HSE06+SOC predicts that negative charge carriers (e⁻) in K2NiF4-type Ba$_2$ZrO$_4$ has a peak τ-scaled power factor σS²/τ at 300 K of 8.7 ×10¹⁰ W/(m K² s), a peak τ-scaled power factor σS²/τ at 600 K of 17 ×10¹⁰ W/(m K² s) and a peak τ-scaled power factor σS²/τ at 900 K of 27 ×10¹⁰ W/(m K² s). r2SCAN gives hexagonal Zr-Ru-Ga compound ZrRuGa (P$\bar{6}$2m) an ω$_p$ of 3.44 eV, a root-mean-square Fermi velocity of 3.24 ×10⁵ m/s, a bulk resistivity × electron mean free path of 14.7 ×10⁻¹⁶ Ω m², a plasma frequency along the direction where it is lowest of 3.23 eV, a Drude plasma energy (maximum over directions) of 3.83 eV and a product of bulk resistivity and mean free path (ρ$_{0λ}$) along the optimal axis of 12.1 ×10⁻¹⁶ Ω m². r2SCAN+rVV10 with HSE06 band edges gives Rh(001) on Y2O3(110) (bixbyite structure) an n-type SBH of 2.59 eV. r2SCAN+U+rVV10 gives triclinic Mn$_5$O$_9$F (P1) a bulk modulus divided by modulus of rigidity of 1.54, a v$_l$ of 5.56 km/s, a sound velocity v$_T$ (shear mode) of 3.28 km/s, a mean acoustic wave velocity of 3.64 km/s, a Θ$_D$ of 492 K and a minimum lattice thermal conductivity of 1.4 W/(m K). r2SCAN+U+rVV10 predicts that monoclinic potassium magnesium titanium chloride (KMgTiCl$_6$) (C2/c) has an enthalpy of formation of -2.08 eV per atom. HSE06 gives Cu$_\text{i}$ in amorphous ZrO$_2$ (arithmetic mean over sites) (remark: this method missed its lab check; a learned potential made the glass) an ε$_{vert}$(0→+1) − E$_{VBM}$ of 3.09 eV, a vertical (Franck–Condon) 0 → +1 transition level below the CBM of 2.08 eV, an ε$_{vert}$(-1→0) − E$_{VBM}$ of 2.68 eV and a vertical (Franck–Condon) -1 → 0 transition level below the CBM of 2.48 eV. r2SCAN predicts that tetragonal cesium gold carbide (CsAuC$_2$) (P4/mmm) has a mean Cs Bader volume of 41.3 Å^3, a mean Au Bader volume of 41.7 Å^3 and a mean C Bader volume of 16.6 Å^3. rVV10 gives C12O12Ru4S4 (I-43m) (at 3 GPa) (remark: without LO-TO splitting) a highest phonon wavenumber at q = 0 (without LO–TO splitting) of 2077 1/cm. r2SCAN gives orthorhombic magnesium cadmium zinc telluride (MgCd$_4$Zn$_2$Te$_7$) (Imm2) (uniaxial strain ∥ [100]: +2%, transverse dimensions constant) an average distance from each atom to its closest neighbor of 2.774 angstrom, a shortest Zn–neighbor distance in the first coordination shell of 2.693 angstrom and a first-shell Zn bond distance (max.) of 2.712 angstrom. r2SCAN+rVV10 predicts that ScGaO3 (Pna21) has a modulus of elasticity in shear of 71 GPa and a modulus of elasticity of 189 GPa. HLE17 predicts that orthorhombic SrNiPdInSi (Pma2) has a N(E) within ~0.4 eV of E$_F$ of 0.541 states/eV per atom. r2SCAN predicts that FrAmF6 (R-3) has an energy above hull (E$_{hull}$) of 0.0 meV/atom, a crystallographic density D$_x$ of 6.03 g/cm3 and a SOC-corrected formation energy of -3.225 eV per atom. r2SCAN+rVV10 gives a platinum(100)/ceria(111) stack (remark: this method failed a lab check: work of separation) a work of separation per unit area of 1.67 J m⁻². r2SCAN with HSE06 band edges predicts that In$_\text{Cd}$ in orthorhombic CdZn$_4$Se$_4$S (Imm2) (under the most favorable growth conditions for the defect) (remark: further charges may be stable) has a formation energy with the Fermi level at midgap of -0.08 eV. r2SCAN+rVV10 predicts that trigonal palladium rhodium telluride (PdRh$_2$Te$_6$) (P$\bar{3}$1m) has a layer strain upon isolation from the bulk of -4.9 %, an interlayer d-spacing of the bulk of 5.28 angstrom and a closest interlayer contact distance of 3.39 angstrom. PET-MAD-S 1.6 (machine-learned potential) gives tetragonal sodium lithium sulfide (NaLiS) (P4$_2$/mmc) an enthalpy of formation of -1.34 eV per atom. r2SCAN gives orthorhombic Ti-Pd-Cu compound TiPd$_5$Cu$_2$ (Pbam) a Ti 3d orbital occupancy per atom of 2.7, a centre of gravity of the occupied Ti 3d states with respect to the Fermi energy of -3.04 eV, a Pd 4d orbital occupancy per atom of 9.3, a centre of gravity of the occupied Pd 4d states with respect to the Fermi energy of -3.19 eV, a Cu 3d orbital occupancy per atom of 9.7 and a centre of gravity of the occupied Cu 3d states with respect to the Fermi energy of -2.59 eV. r2SCAN gives tetragonal Y-Co-Al compound Y$_7$Co$_6$Al$_7$ (P4/mbm) an Y 4d PDOS at E$_F$ (states/eV/Y atom) of 0.49, a Co 3d PDOS at E$_F$ (states/eV/Co atom) of 0.55 and an Al 3p PDOS at E$_F$ (states/eV/Al atom) of 0.22. r2SCAN+rVV10 gives SrBi (C2/m) a size of the Bi NMR quadrupolar coupling C$_Q$ of 1015 MHz and a highest ν$_{NQR}$(Bi) of 169 MHz. r2SCAN+rVV10 gives Cmcm ScSi(001) on R-3m NaHF2(01-12) a shortest distance across the interface of 2.17 angstrom and a potential step due to the interface dipole of 2.15 eV. TPSS gives hexagonal niobium silver aluminum carbide (Nb$_4$AgAlC$_2$) (P$\bar{6}$m2) a N(E) within ~0.2 eV of E$_F$ of 0.477 states/eV per atom. r2SCAN+rVV10 gives K6CoSe4 (P63mc) a stiffness matrix element C$_{11}$ of 41.7 GPa, a stiffness matrix element C$_{12}$ of 16.7 GPa, a stiffness matrix element C$_{13}$ of 16.7 GPa, a stiffness matrix element C$_{33}$ of 28.6 GPa and a stiffness matrix element C$_{44}$ of 12.3 GPa. r2SCAN predicts that anatase TiO$_2$ (I4$_1$/amd) (uniaxial strain ∥ [001]: +1.6%, transverse dimensions constant) has an average distance from each atom to its closest neighbor of 1.938 angstrom, a shortest O–neighbor distance in the first coordination shell of 1.938 angstrom and a first-shell O bond distance (max.) of 2.000 angstrom. r2SCAN predicts that Ca3Mg4Ge4 (Immm) has an imaginary part of the interband dielectric function at 3 eV of 21 and an imaginary part of the interband dielectric function at 5 eV of 5.3.